DFT results

Within LDA, rocksalt ScSe is found to have a mean linear thermal expansion coefficient at 300 K of 12.98 10⁻⁶/K, a mean Grüneisen parameter at 300 K of 1.860, a heat capacity at constant pressure at 300 K of 48.80 J/(mol K) and an entropy at 298.15 K of 67.34 J/(mol K).